First-principles data

Crystal  Symmetry  Method  Remark  Result
Ba$_2$ZnSb  Fm-3m, no. 225  r2SCAN  -  unit cell volume (Z = 4) 576.6 Å³
gray tin (tin)  -  GFN1-xTB (tight binding)  -  unit cell volume 275.5 Å³; number of atoms in the cell 8
Al$_6$P$_2$As$_3$Sb  Pmm2, no. 25  GFN1-xTB (tight binding)  -  volume of the conventional unit cell (Z = 1) 263.8 Å³; volume per atom 21.98 Å³
Sr$_2$LaTi$_3$O$_9$  P-3c1, no. 165  r2SCAN  -  volume of the conventional unit cell 360.3 Å³; number of atoms in the cell 30; volume per atom 12.01 Å³
Hf6ON2  P-31m  r2SCAN  -  cell volume 137.5 Å³; number of formula units Z 1
C₁₀H₁₀AuN₂S₈  No. 2  rVV10  -  unit-cell volume (Z = 2) 817.4 Å³; volume per atom 13.18 Å³
InGa$_4$P$_5$  R3m, no. 160  PBEsol  -  unit cell volume (hexagonal axes, 30 atoms) 633.0 Å³; volume per atom 21.10 Å³
Hf$_4$ZnCu  P4/mmm, no. 123  vdW-DF-cx  -  conventional cell volume 111.7 Å³; number of atoms in the cell 6; volume per atom 18.62 Å³
CdSb$_2$O$_6$  P-31m, no. 162  r2SCAN  -  cell volume (9 atoms) 115.6 Å³
VCuPd$_2$  I-4m2, no. 119  AM05  -  unit cell volume (8 atoms) 106.4 Å³
rutile molybdenum dioxide  P4$_2$/mnm, no. 136  PBE  -  unit cell volume 69.80 Å³; number of atoms in the cell 6
MgNiO$_3$  R-3, no. 148  r2SCAN  -  cell volume (hexagonal axes) 278.4 Å³; number of atoms in the cell 30
AcVO$_4$  I4$_1$/amd, no. 141  r²SCAN+U  -  volume of the conventional unit cell (Z = 4) 392.4 Å³
selenium dioxide  C2/c, no. 15  r²SCAN+D3(BJ)  doubtful: it relaxed to a cell whose proportions differ from the given one's by over 8%  unit-cell volume (12 atoms) 178.9 Å³
MgFeF$_4$  Cmmm, no. 65  PBEsol  -  volume of the unit cell (12 atoms) 137.2 Å³
Fr$_2$Np$_2$O$_7$  C2/m, no. 12  r²SCAN+U  -  volume of the conventional unit cell 442.4 Å³; number of formula units Z 2